{"compound": "KBiMn2Cl8", "space_group": "P-1", "method": "r2SCAN+U+rVV10", "principal EFG component V_zz at the K site [×10²¹ V/m²]": -1.55, "K quadrupolar asymmetry parameter η_Q": 0.67, "unsigned quadrupole coupling constant (QCC) of K [MHz]": 2.26, "frequency of the uppermost K NQR line [MHz]": 1.21, "principal EFG component V_zz at the Bi site [×10²¹ V/m²]": -4.23, "Bi quadrupolar asymmetry parameter η_Q": 0.57}
{"compound": "YCu2Si2", "space_group": "P4/nmm, tetragonal", "method": "DFT-r2SCAN", "principal EFG component V_zz at the Y site [×10²¹ V/m²]": 3.31, "Y quadrupolar asymmetry parameter η_Q": 0.00}
{"compound": "RhZn2Al", "space_group": "I-4m2, tetragonal", "method": "DFT-r2SCAN", "principal EFG component V_zz at the Rh site [×10²¹ V/m²]": -4.32, "Rh quadrupolar asymmetry parameter η_Q": 0.00, "principal EFG component V_zz at the Al site [×10²¹ V/m²]": -1.19, "Al quadrupolar asymmetry parameter η_Q": 0.00, "unsigned quadrupole coupling constant (QCC) of Al [MHz]": 4.24, "frequency of the uppermost Al NQR line [MHz]": 1.27}
{"compound": "MgNiAl4", "space_group": "Pmma, orthorhombic", "method": "DFT-r2SCAN", "principal EFG component V_zz at the Mg site [×10²¹ V/m²]": -1.61, "Mg quadrupolar asymmetry parameter η_Q": 0.55, "unsigned quadrupole coupling constant (QCC) of Mg [MHz]": 7.73, "frequency of the uppermost Mg NQR line [MHz]": 2.20, "principal EFG component V_zz at the Ni site [×10²¹ V/m²]": -0.81, "Ni quadrupolar asymmetry parameter η_Q": 0.05}
{"compound": "PtCuZn3", "space_group": "C2/c, monoclinic", "method": "DFT-r2SCAN", "principal EFG component V_zz at the Cu site [×10²¹ V/m²]": 3.21, "Cu quadrupolar asymmetry parameter η_Q": 0.69, "unsigned quadrupole coupling constant (QCC) of Cu [MHz]": 17.1, "frequency of the uppermost Cu NQR line [MHz]": 9.18}
{"compound": "RbAgBiF5", "space_group": "C2/c, monoclinic", "method": "DFT-r2SCAN", "principal EFG component V_zz at the Bi site [×10²¹ V/m²]": 19.3, "Bi quadrupolar asymmetry parameter η_Q": 0.35, "unsigned quadrupole coupling constant (QCC) of Bi [MHz]": 197, "frequency of the uppermost Bi NQR line [MHz]": 32.5}
{"compound": "K3ErSb2O6", "space_group": "P-3m1, trigonal", "method": "DFT-r2SCAN", "principal EFG component V_zz at the Sb site [×10²¹ V/m²]": -31.7, "Sb quadrupolar asymmetry parameter η_Q": 0.00, "unsigned quadrupole coupling constant (QCC) of Sb [MHz]": 417, "frequency of the uppermost Sb NQR line [MHz]": 125, "principal EFG component V_zz at the O site [×10²¹ V/m²]": 7.59, "O quadrupolar asymmetry parameter η_Q": 0.17}
{"compound": "C7H7CuINO", "space_group": "P212121, orthorhombic", "method": "r2SCAN+rVV10", "principal EFG component V_zz at the I site [×10²¹ V/m²]": 26.9, "I quadrupolar asymmetry parameter η_Q": 0.86, "unsigned quadrupole coupling constant (QCC) of I [MHz]": 448, "frequency of the uppermost I NQR line [MHz]": 121}
{"compound": "RbCuAlF6", "space_group": "Pnma, orthorhombic", "method": "r2SCAN+U", "principal EFG component V_zz at the Rb site [×10²¹ V/m²]": 1.55, "Rb quadrupolar asymmetry parameter η_Q": 0.57, "unsigned quadrupole coupling constant (QCC) of Rb [MHz]": 4.99, "frequency of the uppermost Rb NQR line [MHz]": 2.63, "principal EFG component V_zz at the Cu site [×10²¹ V/m²]": 28.1, "Cu quadrupolar asymmetry parameter η_Q": 0.20}
{"compound": "Mg2ZnNpO6", "space_group": "R3", "method": "r2SCAN+U", "principal EFG component V_zz at the Zn site [×10²¹ V/m²]": 1.53, "Zn quadrupolar asymmetry parameter η_Q": 0.00, "unsigned quadrupole coupling constant (QCC) of Zn [MHz]": 4.52, "frequency of the uppermost Zn NQR line [MHz]": 1.35}
{"compound": "PbReO4I", "space_group": "Pmn21, orthorhombic", "method": "DFT-r2SCAN", "principal EFG component V_zz at the I site [×10²¹ V/m²]": 15.2, "I quadrupolar asymmetry parameter η_Q": 0.83, "unsigned quadrupole coupling constant (QCC) of I [MHz]": 253, "frequency of the uppermost I NQR line [MHz]": 68.7}
{"compound": "C16H20Br4CdN6O8", "space_group": "P-1, triclinic", "method": "r2SCAN+rVV10", "principal EFG component V_zz at the Cd site [×10²¹ V/m²]": 6.97, "Cd quadrupolar asymmetry parameter η_Q": 0.42}
{"compound": "vysotskite (palladium(II) sulfide)", "space_group": "P42/m, tetragonal", "method": "DFT-r2SCAN", "principal EFG component V_zz at the S site [×10²¹ V/m²]": -4.24, "S quadrupolar asymmetry parameter η_Q": 0.24, "unsigned quadrupole coupling constant (QCC) of S [MHz]": 7.11, "frequency of the uppermost S NQR line [MHz]": 3.59}
{"compound": "BaPdGe3", "space_group": "I4mm, tetragonal", "method": "DFT-r2SCAN", "principal EFG component V_zz at the Ba site [×10²¹ V/m²]": 1.93, "Ba quadrupolar asymmetry parameter η_Q": 0.00, "unsigned quadrupole coupling constant (QCC) of Ba [MHz]": 11.0, "frequency of the uppermost Ba NQR line [MHz]": 5.50}
{"compound": "Sr4Pt2Cu", "space_group": "R-3m", "method": "DFT-r2SCAN", "principal EFG component V_zz at the Cu site [×10²¹ V/m²]": -0.20, "Cu quadrupolar asymmetry parameter η_Q": 0.00, "unsigned quadrupole coupling constant (QCC) of Cu [MHz]": 1.04, "frequency of the uppermost Cu NQR line [MHz]": 0.520}
{"compound": "CaHfAu2", "space_group": "P4/mmm, tetragonal", "method": "DFT-r2SCAN", "principal EFG component V_zz at the Ca site [×10²¹ V/m²]": -2.25, "Ca quadrupolar asymmetry parameter η_Q": 0.00, "unsigned quadrupole coupling constant (QCC) of Ca [MHz]": 2.22, "frequency of the uppermost Ca NQR line [MHz]": 0.477, "Hf quadrupolar asymmetry parameter η_Q": 0.00}